Simulation summary

compound  space group  case  theory  remark  result
Zr$_{2}$CrZn intermetallic  P4/mmm, No. 123  -  r²SCAN  -  unscreened intraband plasma energy 3.42 eV; lowest bare plasma energy over all polarisations 2.55 eV; first (lowest) plasmon energy 16.11 eV; solar absorptance at zero transmittance 45 %; daylight transmission at 10 nm thickness 21 %; hyperbolic window width 0.00 eV
Rh$_{5}$AuGa$_{4}$ intermetallic  P4/mmm, No. 123  -  r²SCAN  -  Re(ε) at 633 nm 1.7; imaginary part of the dielectric constant at a wavelength of 633 nm 18
β-NiC$_{2}$O$_{4}$  -  (001) face, top layer O, then O and C, from the bulk band edges  HSE06  -  E$_{vac}$ − E$_{CBM}$ 3.80 eV
thallium tantalum fluoride TlTaF$_{6}$  R$\bar{3}$m, No. 166  -  r²SCAN  -  mean electronic dielectric constant ε$_{∞}$ 2.458; orientationally averaged refractive index in the long-wavelength limit 1.568; birefringence (n$_{e}$ − n$_{o}$) 0.030
CoSn3Te  P21  -  r²SCAN+rVV10  -  electronic density of states N(E$_{F}$) with SO coupling 0.43 per eV per atom
paramontroseite VO2  Pnma  -  r²SCAN+U  -  m$_{e}$*[010] 2.0 m0; effective mass of electrons along the crystallographic a axis 2.3 m0; electron effective mass along the c axis 19 m0
Hg(IO$_{3}$)$_{2}$  P2$_{1}$, No. 4  -  r²SCAN+rVV10 and r²SCAN  -  position of the strongest infrared absorption band 662 cm^-1; band strength A of the most intense IR absorption 1388 km/mol; sum of IR intensities 6458 km/mol; highest polar LO phonon frequency 796 cm^-1
rubidium lithium chromium oxide Rb$_{2}$LiCrO$_{4}$  Fddd, No. 70  -  r²SCAN+U shifted to the HSE06 gap  -  static refractive index n(0) 1.71; ion-clamped dielectric constant 2.92; 589 nm refractive index 1.75; long-wavelength birefringence 0.042; birefringence at 589 nm 0.022; optical absorption edge at 1 μm⁻¹ (direct transitions only) 2.54 eV
B$_{18}$H$_{16}$S$_{2}$  P2$_{1}$/c, No. 14  -  r²SCAN  -  bulk modulus B 4 GPa
Zr5CuSb3  P63/mcm  (0001) surface  r²SCAN  -  work function 3.26 eV
cesium strontium titanium bromide CsSrTiBr$_{6}$  P1, No. 1  -  r²SCAN+U+rVV10 shifted to the HSE06 gap  -  computed absorption edge offset above E$_{g}$ 0.18 eV; optical absorption edge at 10 μm⁻¹ (direct transitions only) 3.99 eV; direct absorption coefficient at 589 nm 0.00 per μm; η$_{max}$ of an ideal 0.5 μm thick solar cell (direct transitions only) 3.2 %
SnSiO$_{3}$  R$\bar{3}$, No. 148  n-type carriers  HSE06 + SOC  -  peak τ-scaled power factor σS²/τ at 300 K 19 ×10¹⁰ W/(m K² s); peak τ-scaled power factor σS²/τ at 600 K 38 ×10¹⁰ W/(m K² s); peak τ-scaled power factor σS²/τ at 900 K 55 ×10¹⁰ W/(m K² s)
K$_{2}$B$_{12}$H$_{12}$  Fm$\bar{3}$, No. 202  n-type carriers  r²SCAN + SOC  -  Seebeck coefficient at 300 K and a carrier concentration of 1e+18 cm⁻³ -420 uV/K; Seebeck coefficient at 300 K and a carrier concentration of 1e+19 cm⁻³ -228 uV/K; Seebeck coefficient at 300 K and a carrier concentration of 1e+20 cm⁻³ -77 uV/K
La$_{3}$SbO$_{7}$  Cmcm, No. 63  at 300 kelvin  r²SCAN  -  κ$_{lat}$ (a axis) 2.3 W/(m·K); κ$_{lat}$ (b axis) 2.6 W/(m·K); c-axis lattice thermal conductivity 3.9 W/(m·K)
Ti3P-type Ta$_{3}$Si  -  (110) face  the study of adsorption in HSE06+D4 (starting from r²SCAN's structures)  -  H* adsorption energy ΔE$_{ads}$ (hybrid DFT, HSE06+D4) -1.13 eV; N* adsorption energy ΔE$_{ads}$ (hybrid DFT, HSE06+D4) -1.96 eV; difference in adsorption energies ΔE$_{ads}$(H) − ΔE$_{ads}$(N) from D4-corrected HSE06 0.82 eV
MoPt$_{2}$Al intermetallic  P4/mmm, No. 123  -  PBEsol  -  bulk modulus B 250 GPa
rubidium copper fluoride RbCuF$_{5}$  P4/mmm, No. 123  -  r²SCAN  -  electron effective mass along the c axis 0.27 m0
neodymium copper sulfide NdCuS$_{2}$  P2$_{1}$/c, No. 14  H in an interstitial position  HSE06  4f levels left out  transition level ε(-/+) measured from the VBM 1.21 eV; transition level ε(-/+) measured down from the CBM 0.85 eV
hafnium molybdenum nitride Hf$_{3}$MoN$_{4}$  Pmm2, No. 25  -  PET-OMAD-S (machine-learned potential)  -  bulk modulus B 264 GPa
TaPt$_{9}$Al$_{2}$ intermetallic  P4/mmm, No. 123  -  r²SCAN  -  average Bader volume per Ta atom 11.4 Å3; average Bader volume per Pt atom 17.6 Å3; average Bader volume per Al atom 5.5 Å3
Ca$_{5}$Au$_{3}$ intermetallic  I4/mcm, No. 140  -  r²SCAN  -  ε$_{2}$ at 0.5 eV excluding the intraband (Drude) term 68; ε$_{2}$ at 0.75 eV excluding the intraband (Drude) term 43; ε$_{2}$ at 1 eV excluding the intraband (Drude) term 36; ε$_{2}$ at 1.25 eV excluding the intraband (Drude) term 31; ε$_{2}$ at 1.5 eV excluding the intraband (Drude) term 19; ε$_{2}$ at 2 eV excluding the intraband (Drude) term 10
KSb$_{2}$O$_{4}$(PO$_{4}$)  C2/c, No. 15  -  r²SCAN  -  C$_{11}$ 116 GPa; C$_{12}$ 48.4 GPa; C$_{13}$ 42.8 GPa; C$_{22}$ 202 GPa; C$_{23}$ 62.1 GPa; C$_{33}$ 181 GPa
Au$_{3}$Ag$_{2}$ intermetallic  C2/m, No. 12  under 2 GPa pressure  MACE-MPA-0 (machine-learned potential)  -  lowest optical phonon frequency at Γ (imaginary shown as negative) 59.70 cm^-1
Sc$_{3}$ZrCo intermetallic  C2/m, No. 12  -  r²SCAN  -  net spin moment 0.02 Bohr magnetons per atom
silver gallium scandium sulfide Ag$_{2}$GaScS$_{4}$  I$\bar{4}$, No. 82  -  PBEsol  -  formation energy per atom -0.81 eV atom⁻¹
KRbNaBiF$_{6}$  F$\bar{4}$3m, No. 216  constrained to the KRbNaInF$_{6}$ lattice  SevenNet-l3i5 (machine-learned potential)  without LO-TO splitting  highest phonon wavenumber at q = 0 (without LO–TO splitting) 526 cm^-1
CdInSbTe  R3m, No. 160  Sb-site vacancy  DD-RSH-CAM  further charges may be stable  transition level ε(+/3+) measured from the VBM 0.29 eV; transition level ε(+/3+) measured down from the CBM 0.69 eV; transition level ε(-/+) measured from the VBM 0.64 eV; transition level ε(-/+) measured down from the CBM 0.34 eV
calcium silver telluride CaAgTe$_{2}$  P4/mmm, No. 123  -  PBEsol  -  mean atomic volume 27.6 Å³ per atom
BaSrPd4Si2  P-6m2  -  r²SCAN  metallic, and in good metals electrons carry most of the heat  Pugh's ratio B/G 3.22; speed of longitudinal sound waves 3.96 km s⁻¹; transverse sound velocity 1.86 km s⁻¹; average sound speed v$_{avg}$ 2.09 km s⁻¹; characteristic Debye temperature Θ 222 K; minimum lattice thermal conductivity κ$_{min}$ 0.55 W/(m·K)
yttrium copper sulfide Y$_{3}$CuS$_{2}$  Immm, No. 71  -  r²SCAN  -  lightness (L*) 69; color coordinate a* -2; b* 9; metric chroma C*$_{ab}$ 9
cesium gallium bromide CsGaBr$_{3}$  P2$_{1}$/c, No. 14  -  HSE06  -  computed E$_{gap}$ 4.29 eV
La$_{6}$Pt$_{4}$Bi intermetallic  Cmcm, No. 63  -  r²SCAN  -  magnetization 0.025 T; electron spin polarisation at ε$_{F}$ -1 %